Computed values

BaCoNiP2 (space group I-4m2) was studied in SevenNet-l3i5 (machine-learned potential), where its lowest q = 0 optical phonon frequency ν_opt (minus sign if imaginary) equals 74.02 1/cm.
Within AM05, Cu2NiSc3 (space group P4/mmm) (in the unit cell of Sc3NiZn2) is found to have a DOS within ~0.2 eV of EF of 0.777 states/eV per atom.
AlHf2Sn (space group P21/m) was studied in r²SCAN, where its CIELAB lightness L* equals 75, its CIE a* equals 1, its colour coordinate b* equals 3 and its CIELAB chroma C* equals 3.
Within r2SCAN+rVV10, GaIrS3 (space group P21/m) is found to have a square root of the per-axis mean-square displacement (MSD) of Ga at 0 K of 0.045 Å, a square root of the per-axis mean-square displacement (MSD) of Ir at 0 K of 0.028 Å and a square root of the per-axis mean-square displacement (MSD) of S at 0 K of 0.047 Å.
B2Ba3Se6 (space group C2/m) was studied in r2SCAN+rVV10, where its C44 equals 14.2 GPa, its C55 equals 11.2 GPa, its C66 equals 4.7 GPa, its C15 equals -0.8 GPa, its C25 equals 2.8 GPa and its C35 equals -2.5 GPa.
CrFe2Ti (space group P4/mmm) was studied in r²SCAN (remark: doubtful), where its lowest q = 0 optical phonon frequency ν_opt (minus sign if imaginary) equals 177.7 1/cm.
Within r2SCAN+rVV10, a film of HfSi(001) on monoclinic HfO2(10-1), coincidence cell 2 is found to have a shortest nearest-neighbor distance across the interface of 2.14 Å and an interface dipole of 0.921 eV.
Within HSE, a complex of Hf-site Ta and Hf-site Sr in HfZrO4 (hafnium zirconate) (space group Pc) (ordered mixed crystal) (remark: Sr_Hf–Ta_Hf(-6) can rearrange into a lower defect; some electrons of Sr_Hf–Ta_Hf(-6) may be the host's own; Sr_Hf–Ta_Hf(-6) may not be converged; shallow levels aren't counted) is found to have a lowest stable net charge of -6 e.
Within r²SCAN, Zr2Mn3Fe (space group Ama2) is found to have an average Bader charge of Zr of 1.20 e, an average Bader charge of Mn of -0.52 e and an average Bader charge of Fe of -0.86 e.
Within r²SCAN, Co2Ge2La (space group I4/mmm) (remark: without LO-TO splitting) is found to have a highest-frequency Γ mode without LO–TO splitting of 267 1/cm.
119Sn Mössbauer spectroscopy of S5Sc7Sn (space group Cmcm) was studied in r²SCAN, where its tin isomer shift referenced to SnO2 or CaSnO3 equals 1.82 mm/s, its quadrupolar splitting for Sn equals -0.59 mm/s, its tin electric field gradient (Vzz) equals 6.83 ×10²¹ V/m² and its Sn-site field-gradient asymmetry parameter equals 0.49.
Within r²SCAN, Ba3In2Mg4 (space group C2/m) is found to have a shortest Mg–In distance of 3.07 Å and a shortest Ba–Mg distance of 3.56 Å.
Within r²SCAN, melt-quenched amorphous In0.92Mg0.08Ox (remark: a learned potential made the glass) is found to have a static relative permittivity of 15.624.
La5NO2S4 (space group C2/m) (at T = 300 K) was studied in r²SCAN, where its phonon thermal conductivity along the a axis equals 2.9 W/mK, its phonon thermal conductivity along b equals 4.4 W/mK and its lattice thermal conductivity along the c axis equals 1.9 W/mK.
a film of MoSe2(0001) on Si(111), coincidence cell 2 was studied in r2SCAN+rVV10, where its shortest nearest-neighbor distance across the interface equals 2.61 Å.
Within r²SCAN, CsF6LiTh (space group P312) is found to have a mean atomic volume of 20.8 Å^3/atom.